Calculated properties

Formula; Symmetry; Method; C_V at 50 K [J/(mol K)]; C_V at 100 K [J/(mol K)]; C_V at 200 K [J/(mol K)]; C_V at 298 K [J/(mol K)]; C_V at 600 K [J/(mol K)]; C_V at 1000 K [J/(mol K)]
BaAg₂SnF₈; P2/m, no. 10; DFT-r2SCAN; 90; 164; 236; 265; 289; 295
FeNi₃; P6₃/mmc, no. 194; DFT-r2SCAN; 12.8; 49.6; 82.0; 91.2; 97.6; 98.8